According to PET-OMat-S (machine-learned potential), In3GaAl2N6 [P3m1] (P3m1 order with 0% unlike pairs) has an E − E(P3m1 order, 25% unlike pairs) of -2.604 meV atom⁻¹.